First-principles data

r2SCAN+DMFT at 600 K with a fixed double counting run on Mn5Co3 [P4/mmm], double counting: fixed, bands: r2scan, kelvin: 600 finished: magnetic-ion share of the DMFT DOS at the gap edge where that share is smaller (0 if gapless or if a wide band sets the gap) = 0.00 %
r2SCAN+DMFT at 1200 K run on Ti2Si2O7 [P21/c], double counting: following, bands: r2scan, kelvin: 1200 finished: magnetic-ion share of the DMFT DOS at the gap edge where that share is smaller (0 if gapless or if a wide band sets the gap) = 92 %